Simulation summary

crystal; symmetry; system; functional; remark; result
dysprosium niobate (DyNbO₄); I4₁/a, #88; Hᵢ, at the defect's most favorable μ limit; r2SCAN with HSE06 band edges; -; "defect formation energy of the +1 charge state for EF at the valence band edge -1.79 eV; defect formation energy of the 0 charge state for EF at the valence band edge 2.52 eV; defect formation energy of the -1 charge state for EF at the valence band edge 6.28 eV"
Cs₃Na₂CuF₉; P3̄m1, #164; -; DFT-r2SCAN; -; μ_Cu 1.11 μ_B
CuP2MoSe6; C2/m; -; r2SCAN+rVV10; -; "D_calc 5.331 g/cm^3; mean NN distance 2.264 Å; lattice parameter a 5.938 Å; unit-cell edge length b 11.26 Å; c 13.20 Å; angle between the a and c axes of the conventional cell 101.0 deg"
GeI₂ (2L); -; -; r2SCAN+rVV10; -; "work of separation 0.207 J/m²; shear stiffness per unit area 9.03 GPa/nm; gap between the layers' outermost nuclei 3.42 Å"
MgMn4O4F6; P1; -; DFT-HSE06; -; theoretical smallest direct gap 3.56 eV
aluminum vanadate (AlVO₄); Cmcm, #63; -; SevenNet-0+D3(BJ) (machine-learned potential); -; wavenumber of the lowest-lying optical phonon at the Brillouin zone centre (negative if imaginary) 159.4 cm^-1
Zn3Al2O6; R3m; on the lattice of Zn3Ga2O6; RS-DDH; -; theoretical bandgap energy 4.3 eV
Pd₆PtIn₂; Fmmm, #69; -; DFT-r2SCAN; -; "main component Vzz of the EFG tensor at In -3.62 ×10²¹ V/m²; ηQ(In) 0.95; absolute value of eQV_zz/h at the indium nucleus 67.6 MHz; highest NQR transition frequency for In 10.4 MHz"
PbFe2Cl6; P-31m; -; MACE-MPA-0 (machine-learned potential); without LO-TO splitting; ω_max(Γ) 252 cm^-1
ScTi₉N₉; P1̄, #2; (1̄21)-oriented surface; the study of adsorption in HSE06+D4 (starting from r2SCAN's structures); -; ΔE_O* (HSE06+D4) -2.70 eV
ZnMn₄Fe₃N₈; P4̄m2, #115; -; DFT-r2SCAN; -; "maximum local moment m_max 3.19 μ_B; volume magnetization μ0M 0.00 T; magnitude of the spin polarization at the Fermi level 98 %"
Zr₃RuGa₃; C2/m, #12; -; DFT-r2SCAN; -; "Zr-4d N(EF) per eV per Zr atom 0.90; Ru-4d N(EF) per eV per Ru atom 0.82; Ga-4s N(EF) per eV per Ga atom 0.017; Ga-4p N(EF) per eV per Ga atom 0.26"
LiAl(PO₄)(OH); P1̄, #2; T = 600 K; DFT-r2SCAN; -; "50% thermal conductivity accumulation frequency 101 cm^-1; 90% thermal conductivity accumulation frequency 296 cm^-1"
CaMgZnP₂; P2/m, #10; (111̄)-oriented surface; DFT-r2SCAN; -; E_surf 0.6 J/m²
Sr₄Fe₆O₁₃; Iba2, #45; -; r2SCAN+U; -; theoretical smallest direct gap 1.45 eV
Cu₃MgFe₂O₈; R3̄m, #166; -; r2SCAN+U; -; density of states at the Fermi level 0.24 per eV per atom